Simulation summary

| Compound | Symmetry | Method | Total spin moment per formula unit [μB] |
|---|---|---|---|
| Lu2Al2C3 | R-3m | r2SCAN+D3 | 0.00 |